[MACE-MPA-0 (machine-learned potential)] gallium aluminum nitride (Ga3AlN4) (Cm): cell volume = 183.1 Å³, number of formula units Z = 2, volume per atom = 11.44 Å³
[r2SCAN] Ca-Pt-Ag compound Ca4Pt3Ag (R-3m): unit cell volume (hexagonal axes) = 520.1 Å³, number of atoms in the cell = 24
[r2SCAN] Mn2OTe (P4/mmm): unit cell volume = 71.24 Å³, number of atoms in the cell = 4, volume per atom = 17.81 Å³
[r2SCAN] lithium niobium tungsten oxide (LiNbWO6) (P3): unit cell volume = 97.92 Å³, number of atoms in the cell = 9
[r2SCAN] NiAs-type CrSe: unit cell volume = 77.00 Å³, number of atoms in the cell = 4, volume per atom = 19.25 Å³
[r²SCAN+rVV10] Ni2MnTe3 (P21/m): cell volume V (Z = 2) = 264.0 Å³
[r²SCAN+rVV10] NdGdH2Cl4 (P-6m2): unit cell volume (8 atoms) = 165.7 Å³
[EAM (force field)] B2 AlNi (Pm-3m): unit cell volume (Z = 1) = 26.65 Å³
[PBE] Au-Cu-Sn compound AuCu2Sn (Amm2): volume of the unit cell = 265.0 Å³, number of formula units Z = 4
[r2SCAN] Mg-Zn compound MgZn13 (Fm-3c): volume of the unit cell = 1733 Å³, number of atoms in the cell = 112
[rVV10] C10H12As2O4 (P-1): conventional cell volume (28 atoms) = 300.5 Å³
[PET-MAD-S 1.6 (machine-learned potential)] SiSn (P6_3mc): conventional cell volume = 109.6 Å³, number of formula units Z = 2, volume per atom = 27.39 Å³
[EAM (force field)] Pt-Au compound Pt7Au (Fm-3m): unit-cell volume = 489.1 Å³, number of atoms in the cell = 32, volume per atom = 15.29 Å³
[vdW-DF2] KSi2P3 (C2/c): conventional cell volume (96 atoms) = 2302 Å³, volume per atom = 23.98 Å³
[PBEsol+D3] lanthanum gold oxide (LaAuO2) (R-3m): unit-cell volume (hexagonal axes, 12 atoms) = 226.5 Å³
[PET-OMat-S (machine-learned potential)] La-Ti-Ga compound LaTiGa4 (P6/mmm): cell volume = 117.7 Å³, number of formula units Z = 1
[PBEsol] Cu-Al compound CuAl5 (C2/m): unit cell volume (Z = 2) = 182.6 Å³
[MACE-MPA-0 (machine-learned potential)] Sr2GeO2Se2 (C2/m): unit-cell volume = 288.6 Å³, number of formula units Z = 2
[r2SCAN] La2Co (P-3m1): unit-cell volume = 182.2 Å³, number of formula units Z = 2
[SevenNet-0 (machine-learned potential)] Li6Hf2O7 (C2/c): volume of the unit cell = 629.3 Å³, number of atoms in the cell = 60
[PET-OMat-S+D3(BJ) (machine-learned potential)] NaGaSi2O6 (C2/c): unit cell volume = 424.7 Å³, number of atoms in the cell = 40
[SevenNet-0 (machine-learned potential)] Zr-Cu-Sn compound ZrCuSn (P-6m2): unit-cell volume (6 atoms) = 116.7 Å³
[PBEsol] lanthanum scandium sulfide (LaScS2) (P4/mmm): conventional cell volume (4 atoms) = 85.60 Å³
[Stillinger-Weber (force field)] Cd5SeTe4 (Cm): volume of the conventional unit cell = 653.3 Å³, number of formula units Z = 2, volume per atom = 32.66 Å³